DFT results

Crystal, Symmetry, Theory, Result
C16H12N2NiO5, P-1, r2SCAN+rVV10, unit-cell volume (Z = 2) 722.9 Å³
orthorhombic LaInO3, Pnma, HSEsol, conventional cell volume (20 atoms) 273.0 Å³
LaIrIn3, I4mm, GGA-PBEsol, cell volume V 238.8 Å³; number of atoms in the cell 10
HfS2 (hafnium disulfide), P4_2/nmc, PET-MAD-S 1.6 (machine-learned potential), cell volume 123.7 Å³; number of formula units Z 2
MgZnO2, I4_1/amd, r²SCAN, conventional cell volume (16 atoms) 152.2 Å³
Sr7La2O10, R-3m, r²SCAN, "unit cell volume (hexagonal axes, Z = 3) 981.5 Å³"
Ta2MoH2, C2/m, GGA-PBEsol, cell volume 110.9 Å³; number of atoms in the cell 10; volume per atom 11.09 Å³
ZrCd2Sb, I-4m2, HSE, volume of the unit cell 175.5 Å³; number of atoms in the cell 8; volume per atom 21.94 Å³
Tl5GaS4, Pmmn, r2SCAN+rVV10, unit cell volume (Z = 2) 578.8 Å³
orthorhombic tridymite (silica), C222_1, PET-OMat-S (machine-learned potential), unit-cell volume (Z = 8) 374.8 Å³; volume per atom 15.62 Å³
SnGe, P3m1, GGA-PBEsol, cell volume 228.4 Å³; number of formula units Z 4
Al2PAs, R3m, PET-OMat-S (machine-learned potential), cell volume (hexagonal axes) 266.0 Å³; number of formula units Z 3
Ba6Cu2Nb5O21, P2/m, r²SCAN, unit-cell volume 468.9 Å³; number of atoms in the cell 34
Sc2Sn2O7, Fd-3m, rigid-ion Morse (force field), cell volume (88 atoms) 1071 Å³
YF3 (yttrium fluoride), Pm-3m, GGA-PBEsol, unit cell volume (4 atoms) 81.23 Å³
K5UP4, Cmc2_1, GGA-PBE, volume of the unit cell 1570 Å³; number of formula units Z 4
HfZr3, P-6m2, RPBE, unit cell volume (4 atoms) 94.96 Å³; volume per atom 23.74 Å³
Ga3Al4P7, R3m, r²SCAN, unit-cell volume (hexagonal axes) 858.2 Å³; number of formula units Z 3
MnFe, Cmmm, r²SCAN, unit cell volume (4 atoms) 50.32 Å³; volume per atom 12.58 Å³
NiRh3Co4, P4mm, GGA-PBEsol, unit-cell volume (8 atoms) 93.34 Å³
ZnAl2S4, P-42m, r²SCAN, volume of the unit cell (Z = 1) 143.6 Å³
Cs3CuGeTe4, P2_12_12_1, r²SCAN, cell volume V 1491 Å³; number of formula units Z 4
WPb2, P6_222, GGA-PBE, unit cell volume 204.9 Å³; number of atoms in the cell 9
Fe3Ge, Fm-3m, r²SCAN, unit cell volume (Z = 4) 190.1 Å³